Calculated properties

- Sc₄AuSnO in #63: r²SCAN volume per atom 19.4 Å³ per atom
- Y₂W₂Ge₂C in #12: r²SCAN avg. Im ε_inter for λ from 800 to 2500 nm 25
- Zn5S3TeSe in P1: r²SCAN effective mass of electrons 0.16 mₑ
- CuAlGe2O6 in R3, at 8 GPa: rigid-ion Morse (force field) lowest optical-branch frequency at the BZ center (negative for an imaginary mode) 155.2 1/cm
- Ba2CeCo2O6 in C2/m: r2SCAN+U dNN(Co–O) 1.83 Å, dNN(Ce–O) 2.25 Å, dNN(Ba–O) 2.69 Å
- CaPbTeBr₂ in #10: rVV10 B0 23 GPa
- BaInGa3 in I-4m2, +1% biaxial strain in the (001) plane: r²SCAN electronic DOS in a window of about ±0.2 eV centered on the Fermi energy 0.234 states/eV per atom, E_strain 1.348 meV atom⁻¹, direction-averaged in-plane stress σip (positive for tension) 0.759 GPa
- YPd₃S₄ in #223: r²SCAN imaginary part of the interband dielectric function at 0.5 eV 23, imaginary part of the interband dielectric function at 0.75 eV 7.9, imaginary part of the interband dielectric function at 1 eV 2.4, imaginary part of the interband dielectric function at 1.25 eV 4.7, imaginary part of the interband dielectric function at 1.5 eV 6.0, imaginary part of the interband dielectric function at 2 eV 15